{"compound": "P63/mmc TaS2(0001) on P63/mmc Ru(10-10), fit 2", "method": "r²SCAN+rVV10", "interfacial work of separation [J/m²]": 2.33, "shortest interfacial contact distance [Å]": 2.24, "V_CPD [eV]": 1.30}
{"compound": "NiS(11-20) grown on Te2O5(001)", "method": "r²SCAN+rVV10", "remark": "this method failed a lab check: work of separation", "interfacial work of separation [J/m²]": 0.77}
{"compound": "P-31c Ti3O(0001) on Fd-3m Si(111)", "method": "r²SCAN+rVV10", "remark": "this method failed a lab check: work of separation", "interfacial work of separation [J/m²]": 3.89}
{"compound": "P63/mmc Ta2AlC(0001) on P-3m1 Ta2C(0001)", "method": "r²SCAN+rVV10", "interfacial work of separation [J/m²]": 6.95, "shortest interfacial contact distance [Å]": 3.01, "V_CPD [eV]": 0.06}
{"compound": "LaRh(010) grown on Ti5Te4(110)", "method": "r²SCAN+rVV10", "interfacial work of separation [J/m²]": 1.05, "shortest interfacial contact distance [Å]": 2.59, "V_CPD [eV]": -0.99}
{"compound": "LiC(011) grown on GaSb(110)", "method": "r²SCAN+rVV10", "interfacial work of separation [J/m²]": 0.327, "shortest interfacial contact distance [Å]": 2.03, "dipole-induced potential shift at the interface [eV]": -1.49}
{"compound": "CuAl(11-2) grown on LaPb3(110)", "method": "r²SCAN+rVV10", "interfacial work of separation [J/m²]": 1.96, "shortest interfacial contact distance [Å]": 2.65}
{"compound": "HfS2(0001) grown on In2Si2O7(010)", "method": "r²SCAN+rVV10", "interfacial work of separation [J/m²]": 0.483, "shortest interfacial contact distance [Å]": 2.60, "dipole-induced potential shift at the interface [eV]": -0.750}
{"compound": "AuSn4(010) grown on TiW(100) [bcc (100)]", "method": "r²SCAN+rVV10", "interfacial work of separation [J/m²]": 3.04, "shortest interfacial contact distance [Å]": 2.72, "V_CPD [eV]": 0.39}
{"compound": "AgMg(110) on W-ended WC(0001) (tungsten carbide structure)", "method": "r²SCAN+rVV10", "interfacial work of separation [J/m²]": 3.06, "W_adh (upper limit 2 × metal surface energy) [J/m²]": 2.18, "equilibrium wetting angle θeq [degrees]": 0, "equilibrium interfacial distance d0 [Å]": 2.42}
{"compound": "KO(110) grown on AgCuS(010)", "method": "r²SCAN+rVV10", "interfacial work of separation [J/m²]": 0.59, "shortest interfacial contact distance [Å]": 1.84, "dipole-induced potential shift at the interface [eV]": -2.54}
{"compound": "NdOCl(001) grown on GaAs(100)", "method": "r²SCAN+rVV10", "interfacial work of separation [J/m²]": 0.527, "shortest interfacial contact distance [Å]": 2.79, "dipole-induced potential shift at the interface [eV]": -0.0912}